[PBE+D3] zinc-blende BP (F-43m, No. 216): conventional cell volume (Z = 4) = 92.56 Å³, volume per atom = 11.57 Å³
[PET-MAD-S 1.6+D3(BJ) (machine-learned potential)] Ga5P2As3 (Imm2, No. 44): unit cell volume = 428.0 Å³, number of formula units Z = 2
[PET-MAD-S 1.6 (machine-learned potential)] LaGaAlSb3 (P3m1, No. 156): cell volume (Z = 1) = 207.2 Å³
[PET-OMat-S (machine-learned potential)] Ti2Ag2CoCuAl2 (P-4m2): cell volume (8 atoms) = 119.5 Å³
[EAM (force field)] Ti3Co2Cu (P-3m1, No. 164): cell volume (Z = 1) = 86.07 Å³, volume per atom = 14.35 Å³
[MACE-MPA-0 (machine-learned potential)] LaLu2NO2 (P-3m1, No. 164): volume of the conventional unit cell (Z = 1) = 85.44 Å³, volume per atom = 14.24 Å³
[rigid-ion Morse (force field)] TiSiO4 (C2): conventional cell volume (Z = 4) = 480.2 Å³
[r2SCAN+rVV10] Fr2YbBr4 (I4/mmm, No. 139): unit-cell volume = 577.1 Å³, number of formula units Z = 2
[TPSS] BaSI (Immm, No. 71): cell volume V = 483.8 Å³, number of atoms in the cell = 12, volume per atom = 40.32 Å³
[r²SCAN] AuCu2Zn (I-4m2, No. 119): unit cell volume (Z = 2) = 108.3 Å³, volume per atom = 13.53 Å³
[GGA-PBEsol] SnSi2O6 (C2, No. 5): volume of the conventional unit cell = 253.0 Å³, number of formula units Z = 2, volume per atom = 14.06 Å³
[r²SCAN] Cu3Au-type Pt3Ge: volume of the conventional unit cell = 61.00 Å³, number of formula units Z = 1, volume per atom = 15.25 Å³